DFT results

According to PBEsol, CsMg2Cu3P2 (space group R-3m) has a net moment per formula unit of 0.00 μB.
According to r2SCAN+rVV10, Ba2CdTe3 (space group Pnma) has a net moment per formula unit of 0.00 μB.